Compound; Symmetry; Theory; Result
Tl2Sb2Te; R-3m, rhombohedral; r²SCAN+rVV10; "unit cell volume (hexagonal axes) 491.8 Å³; number of atoms in the cell 15; volume per atom 32.79 Å³"
Lu2CoTcO6; P21/m, monoclinic; r2SCAN; "unit cell volume (20 atoms) 223.6 Å³; volume per atom 11.18 Å³"